{"formula": "GdZnSi", "sg": "P-6m2, No. 187", "xc": "a learned potential, harmonic, at constant volume, without any electrons' part, on a structure that the potential relaxed and DFT didn't", "harmonic heat capacity at 298 K by a learned potential [J/(mol K)]": 69.3}
{"formula": "Cs2CrAs2", "sg": "Ibam, No. 72", "xc": "r²SCAN+rVV10", "energy above hull [meV/atom]": 20, "cohesive energy [eV/atom]": 2.78, "states at Fermi level [per eV per atom]": 0.68, "unenhanced Sommerfeld coefficient [mJ/(mol K²)]": 8.00, "density [g/cm³]": 4.40}
{"formula": "non-crystalline (TiO2)0.35(ZrO2)0.06(TeO2)0.59", "xc": "r²SCAN+rVV10", "remark": "a learned potential made the glass", "vibrational entropy at 300 K [k_B per atom]": 2.56, "zero-point energy [meV/atom]": 66.7}
{"formula": "Sc6BS5", "sg": "C2/m, No. 12", "xc": "r2SCAN", "energy above hull [meV/atom]": 0.0, "cohesive energy [eV/atom]": 5.69, "states at Fermi level [per eV per atom]": 0.38, "unenhanced Sommerfeld coefficient [mJ/(mol K²)]": 10.8, "density [g/cm³]": 3.51}
{"formula": "In3Sn", "sg": "P4/mmm", "xc": "r2SCAN", "cohesive energy [eV/atom]": 2.56, "states at Fermi level [per eV per atom]": 0.47, "unenhanced Sommerfeld coefficient [mJ/(mol K²)]": 4.48, "density [g/cm³]": 7.24, "formation energy with spin-orbit coupling [eV/atom]": 0.060}
{"formula": "antifluorite K2O", "experiment": "heat capacity = 77.4 J/(mol K) (298.15 K)", "xc": "r2SCAN", "isochoric heat capacity (50 K) [J/(mol K)]": 21.6, "isochoric heat capacity (100 K) [J/(mol K)]": 47.7, "isochoric heat capacity (200 K) [J/(mol K)]": 65.7, "isochoric heat capacity (298 K) [J/(mol K)]": 70.5, "isochoric heat capacity (600 K) [J/(mol K)]": 73.8, "isochoric heat capacity (1000 K) [J/(mol K)]": 74.4}
{"formula": "Mg2SnGeP4", "sg": "I-4, No. 82", "xc": "PET-OMAD-S (machine-learned potential)", "mean linear thermal expansion coefficient at 300 K [10⁻⁶/K]": 3.559, "mean Grüneisen parameter at 300 K": 0.424, "heat capacity at constant pressure at 300 K [J/(mol K)]": 176.56, "entropy at 298.15 K [J/(mol K)]": 222.40}
{"formula": "CuMnSe4", "sg": "P21/c, No. 14", "xc": "r2SCAN", "energy above hull [meV/atom]": 38, "cohesive energy [eV/atom]": 3.25, "states at Fermi level [per eV per atom]": 0.33, "unenhanced Sommerfeld coefficient [mJ/(mol K²)]": 4.68, "density [g/cm³]": 5.90}
{"formula": "CaHfCu4Al2", "sg": "P-6m2, No. 187", "xc": "r2SCAN", "energy above hull [meV/atom]": 50, "cohesive energy [eV/atom]": 4.18, "states at Fermi level [per eV per atom]": 0.43, "unenhanced Sommerfeld coefficient [mJ/(mol K²)]": 8.08, "density [g/cm³]": 6.63, "formation energy with spin-orbit coupling [eV/atom]": -0.280}
{"formula": "TaCr", "sg": "Pm-3m, No. 221", "xc": "PBEsol", "mean linear thermal expansion coefficient at 300 K [10⁻⁶/K]": 6.287, "mean Grüneisen parameter at 300 K": 1.634, "heat capacity at constant pressure at 300 K [J/(mol K)]": 47.96, "entropy at 298.15 K [J/(mol K)]": 60.78}
{"formula": "AgRhAsO6", "sg": "P-31c", "xc": "r2SCAN", "energy above hull [meV/atom]": 103, "cohesive energy [eV/atom]": 3.91, "states at Fermi level [per eV per atom]": 0.48, "unenhanced Sommerfeld coefficient [mJ/(mol K²)]": 10.26, "density [g/cm³]": 6.30}
{"formula": "Pr6Fe13Au", "sg": "I4/mcm, No. 140", "xc": "r2SCAN", "energy above hull [meV/atom]": 38, "states at Fermi level [per eV per atom]": 0.84, "unenhanced Sommerfeld coefficient [mJ/(mol K²)]": 39.8, "density [g/cm³]": 7.70, "net moment without 4f moments [μB per formula unit]": 0.00}
{"formula": "ScRh3B", "sg": "Pm-3m, No. 221", "xc": "PBEsol+DMFT", "electronic heat capacity coefficient γ [mJ/(mol K²)]": 9.995}
{"formula": "non-crystalline Ti42Zr22N36", "xc": "r2SCAN", "remark": "a learned potential made the glass", "states at Fermi level [per eV per atom]": 0.59, "bare Sommerfeld coefficient [×10⁻⁴ k_B/K per atom]": 1.7}
{"formula": "La5Bi4S", "sg": "Immm, No. 71", "xc": "r²SCAN+rVV10", "energy above hull [meV/atom]": 50, "cohesive energy [eV/atom]": 4.93, "states at Fermi level [per eV per atom]": 0.31, "unenhanced Sommerfeld coefficient [mJ/(mol K²)]": 7.3, "density [g/cm³]": 7.60, "formation energy with spin-orbit coupling [eV/atom]": -1.478}
{"formula": "Cu2GaCrO4", "sg": "P-3m1", "xc": "r²SCAN+U", "isochoric heat capacity (50 K) [J/(mol K)]": 26.4, "isochoric heat capacity (100 K) [J/(mol K)]": 61.6, "isochoric heat capacity (200 K) [J/(mol K)]": 117.6, "isochoric heat capacity (298 K) [J/(mol K)]": 150.4, "isochoric heat capacity (600 K) [J/(mol K)]": 184.0, "isochoric heat capacity (1000 K) [J/(mol K)]": 193.6}
{"formula": "Sc5ZrAg4", "sg": "P4/mmm, No. 123", "xc": "r2SCAN", "energy above hull [meV/atom]": 17, "cohesive energy [eV/atom]": 3.93, "states at Fermi level [per eV per atom]": 0.81, "unenhanced Sommerfeld coefficient [mJ/(mol K²)]": 19.1, "density [g/cm³]": 6.00}
{"formula": "ScMnIn5", "sg": "P4/mmm, No. 123", "xc": "r2SCAN", "energy above hull [meV/atom]": 5, "cohesive energy [eV/atom]": 2.99, "states at Fermi level [per eV per atom]": 0.41, "unenhanced Sommerfeld coefficient [mJ/(mol K²)]": 6.79, "density [g/cm³]": 7.07}
{"formula": "Sc4Ga2CN", "sg": "P-3m1, No. 164", "xc": "r2SCAN", "energy above hull [meV/atom]": 97, "cohesive energy [eV/atom]": 5.26, "states at Fermi level [per eV per atom]": 0.41, "unenhanced Sommerfeld coefficient [mJ/(mol K²)]": 7.76, "density [g/cm³]": 4.36}
{"formula": "SrMg14NiO16", "sg": "P4/mmm, No. 123", "xc": "r²SCAN+U", "vibrational entropy (50 K) [J/(mol K)]": 13, "vibrational entropy (100 K) [J/(mol K)]": 74, "vibrational entropy (200 K) [J/(mol K)]": 298, "vibrational entropy (298 K) [J/(mol K)]": 515, "vibrational entropy (600 K) [J/(mol K)]": 998, "vibrational entropy (1000 K) [J/(mol K)]": 1389}
{"formula": "Y6Ge3TeS2", "sg": "C2/m, No. 12", "xc": "r²SCAN+rVV10", "energy above hull [meV/atom]": 54, "cohesive energy [eV/atom]": 5.50, "states at Fermi level [per eV per atom]": 0.15, "unenhanced Sommerfeld coefficient [mJ/(mol K²)]": 4.3, "density [g/cm³]": 5.27, "formation energy with spin-orbit coupling [eV/atom]": -1.591}
{"formula": "Mo2RuNiSi2", "sg": "F-43m", "xc": "PBEsol+DMFT", "electronic heat capacity coefficient γ [mJ/(mol K²)]": 23.718}
{"formula": "Y5BiSe5", "sg": "C2/m, No. 12", "xc": "r²SCAN+rVV10", "energy above hull [meV/atom]": 53, "cohesive energy [eV/atom]": 5.36, "states at Fermi level [per eV per atom]": 0.31, "unenhanced Sommerfeld coefficient [mJ/(mol K²)]": 8.0, "density [g/cm³]": 5.84, "formation energy with spin-orbit coupling [eV/atom]": -1.926}
{"formula": "TiZnSn", "sg": "Cmmm, No. 65", "xc": "r2SCAN", "energy above hull [meV/atom]": 62, "cohesive energy [eV/atom]": 3.36, "states at Fermi level [per eV per atom]": 0.51, "unenhanced Sommerfeld coefficient [mJ/(mol K²)]": 3.60, "density [g/cm³]": 7.30, "formation energy with spin-orbit coupling [eV/atom]": -0.223}
{"formula": "Mn2S3", "sg": "R-3c, No. 167", "case": "P = 4.5 GPa", "xc": "PBEsol+DMFT", "electronic heat capacity coefficient γ [mJ/(mol K²)]": 57.25}
{"formula": "Mo5B6", "sg": "Cmmm, No. 65", "xc": "r2SCAN", "energy above hull [meV/atom]": 41, "cohesive energy [eV/atom]": 6.40, "states at Fermi level [per eV per atom]": 0.39, "unenhanced Sommerfeld coefficient [mJ/(mol K²)]": 10.2, "density [g/cm³]": 8.35}
{"formula": "NbRhPt4", "sg": "C2/m, No. 12", "xc": "r2SCAN", "energy above hull [meV/atom]": 45, "cohesive energy [eV/atom]": 6.25, "states at Fermi level [per eV per atom]": 0.85, "unenhanced Sommerfeld coefficient [mJ/(mol K²)]": 12.06, "density [g/cm³]": 17.69, "formation energy with spin-orbit coupling [eV/atom]": -0.475}
{"formula": "VGa", "sg": "Cmmm, No. 65", "xc": "PBEsol+DMFT", "electronic heat capacity coefficient γ [mJ/(mol K²)]": 4.698}
{"formula": "Fe6Ga2Al", "sg": "C2/m", "xc": "PBEsol+DMFT", "electronic heat capacity coefficient γ [mJ/(mol K²)]": 234.81}
{"formula": "Sr2AgZn7", "sg": "P-4m2, No. 115", "xc": "r2SCAN", "energy above hull [meV/atom]": 38, "cohesive energy [eV/atom]": 1.90, "states at Fermi level [per eV per atom]": 0.51, "unenhanced Sommerfeld coefficient [mJ/(mol K²)]": 12.1, "density [g/cm³]": 6.02}
{"formula": "Nb2Pd9Ga", "sg": "P4/mmm, No. 123", "xc": "r2SCAN", "energy above hull [meV/atom]": 44, "cohesive energy [eV/atom]": 4.81, "states at Fermi level [per eV per atom]": 0.76, "unenhanced Sommerfeld coefficient [mJ/(mol K²)]": 21.4, "density [g/cm³]": 11.12}
{"formula": "Y2Pt5Cu2Au", "sg": "P4/mbm, No. 127", "xc": "r2SCAN", "energy above hull [meV/atom]": 34, "cohesive energy [eV/atom]": 5.58, "states at Fermi level [per eV per atom]": 0.41, "unenhanced Sommerfeld coefficient [mJ/(mol K²)]": 9.6, "density [g/cm³]": 14.58, "formation energy with spin-orbit coupling [eV/atom]": -0.768}